Simulation summary

Within r2SCAN+rVV10, CsNaO (#14) is found to have a crystal density of 4.22 g/cc, a signed distance to the hull of all other phases (positive above) of 31 meV atom⁻¹ and an energy of cohesion of 2.84 eV atom⁻¹. Within DFT-r2SCAN, Pd$_{13}$Tl$_{3}$ (#123) is found to have a crystal density of 12.85 g/cc, a signed distance to the hull of all other phases (positive above) of 18 meV atom⁻¹, an energy of cohesion of 3.89 eV atom⁻¹ and an electronic DOS g(E$_{F}$) of 0.86 per eV per atom. Within DFT-r2SCAN, Au$_{2}$HfAl (#225) is found to have a crystal density of 14.02 g/cc, a signed distance to the hull of all other phases (positive above) of 49 meV atom⁻¹, an energy of cohesion of 4.72 eV atom⁻¹ and an electronic DOS g(E$_{F}$) of 0.26 per eV per atom. SrNi$_{2}$Si$_{4}$ (#139) was studied in DFT-r2SCAN, where its crystal density equals 4.06 g/cc, its energy of cohesion equals 4.54 eV atom⁻¹ and its electronic DOS g(E$_{F}$) equals 0.50 per eV per atom. B2 HfCo (Pm-3m) was studied in DFT-r2SCAN, where its crystal density equals 12.39 g/cc, its energy of cohesion equals 5.96 eV atom⁻¹ and its electronic DOS g(E$_{F}$) equals 0.38 per eV per atom. Within r2SCAN+U, LiTi2O4 (Imma) is found to have a crystal density of 3.68 g/cc and a signed distance to the hull of all other phases (positive above) of -1 meV atom⁻¹. MoWC$_{2}$ (#26) (SL with (m, n) = (2, 2)) was studied in DFT-PBEsol, where its crystal density equals 12.34 g/cc, its nearest-neighbor distance averaged over all atoms equals 2.183 Å, its lattice parameter a equals 2.818 Å, its lattice parameter b equals 5.791 Å, its lattice parameter c equals 5.013 Å and its average bond length from W to its 6 closest atoms equals 2.183 Å. Within optB86b-vdW, Ca$_{2}$Sb (#139) is found to have a crystal density of 3.63 g/cc, a signed distance to the hull of all other phases (positive above) of -14 meV atom⁻¹ and an electronic DOS g(E$_{F}$) of 0.22 per eV per atom. As measured, Ca2Sb (I4mm) has a density of 3.65 g/cm³ (single crystal). Within r2SCAN+D4, AlTeBr7 (P213) is found to have a crystal density of 3.50 g/cc and a signed distance to the hull of all other phases (positive above) of 16 meV atom⁻¹. Within DFT-r2SCAN, NaCuFe$_{2}$S$_{4}$ (#82) is found to have a crystal density of 3.38 g/cc, a signed distance to the hull of all other phases (positive above) of 39 meV atom⁻¹ and an energy of cohesion of 3.95 eV atom⁻¹. Within DFT-r2SCAN, AlRhO$_{3}$ (#161) is found to have a crystal density of 6.18 g/cc and an energy of cohesion of 5.59 eV atom⁻¹. C$_{2}$H$_{4}$OBr$_{2}$ (#18) was studied in r2SCAN+D4, where its crystal density equals 2.56 g/cc and its signed distance to the hull of all other phases (positive above) equals 236 meV atom⁻¹. Pb$_{3}$ScCl$_{9}$ (#148) was studied in DFT-r2SCAN, where its crystal density equals 4.49 g/cc, its signed distance to the hull of all other phases (positive above) equals 55 meV atom⁻¹ and its energy of cohesion equals 3.52 eV atom⁻¹. CsZr$_{2}$Se$_{4}$ (#10) was studied in r2SCAN+rVV10, where its crystal density equals 4.82 g/cc, its energy of cohesion equals 5.00 eV atom⁻¹ and its electronic DOS g(E$_{F}$) equals 0.37 per eV per atom. La4Pt5Bi (P4/m) (no spin) was studied in DFT-PBE, where its crystal density equals 11.72 g/cc, its energy of cohesion equals 5.79 eV atom⁻¹ and its electronic DOS g(E$_{F}$) equals 0.49 per eV per atom. tetragonal Pt2DySi2 (I4/mmm) was studied in DFT-r2SCAN, where its crystal density equals 11.88 g/cc, its signed distance to the hull of all other phases (positive above) equals 72 meV atom⁻¹ and its electronic DOS g(E$_{F}$) equals 0.52 per eV per atom. Within r2SCAN+rVV10, Tl$_{2}$Hg$_{3}$S$_{4}$ (#5) is found to have a crystal density of 8.07 g/cc, a signed distance to the hull of all other phases (positive above) of 31 meV atom⁻¹ and an energy of cohesion of 2.42 eV atom⁻¹. rutile niobium dioxide was studied in DFT-r2SCAN, where its crystal density equals 5.87 g/cc, its signed distance to the hull of all other phases (positive above) equals 51 meV atom⁻¹, its energy of cohesion equals 6.78 eV atom⁻¹ and its electronic DOS g(E$_{F}$) equals 0.48 per eV per atom. When it is measured, the density is 5.9 g/cm³ (rutile type). When NbO2 (tetragonal, I41/a) is measured, the cohesive energy is 6.9272 eV per atom (0 K). Zr$_{2}$V$_{3}$Mn (#166) was studied in DFT-r2SCAN, where its crystal density equals 6.47 g/cc, its energy of cohesion equals 4.84 eV atom⁻¹ and its electronic DOS g(E$_{F}$) equals 0.80 per eV per atom. γ-vanadium dihydride (#225) (-1.5% (001) biaxial strain) was studied in DFT-PBEsol, where its crystal density equals 4.958 g/cc, its nearest-neighbor distance averaged over all atoms equals 1.793 Å, its minimum first-shell coordination distance d$_{min}$ of H equals 1.793 Å, its d$_{max}$ from H to its first coordination shell equals 1.793 Å and its strain perpendicular to the (001) plane equals 1.262 %. As measured, unstrained VH2 (Fm-3m) has a density of 4.51 g/cm³. magnesium peroxide (#166) (nonmagnetic calculation) was studied in r2SCAN+rVV10, where its crystal density equals 3.15 g/cc and its energy of cohesion equals 4.34 eV atom⁻¹. In experiments on MgO2 (Pa-3), the density is 3.3 g/cm³ and the cohesive energy is 303.6 kcal/mol (single crystal, atomization enthalpy at 298.15 K). Within DFT-PBEsol, LaPt3Cd4 (P4/mmm) is found to have a crystal density of 11.44 g/cc and an electronic DOS g(E$_{F}$) of 0.42 per eV per atom. Within DFT-r2SCAN, Ba$_{2}$AlAsO$_{6}$ (#225) is found to have a crystal density of 6.64 g/cc, a signed distance to the hull of all other phases (positive above) of 278 meV atom⁻¹ and an energy of cohesion of 5.26 eV atom⁻¹. Within r2SCAN+rVV10, GaAsO$_{3}$ (#4) is found to have a crystal density of 4.80 g/cc, a signed distance to the hull of all other phases (positive above) of 60 meV atom⁻¹ and an energy of cohesion of 4.59 eV atom⁻¹.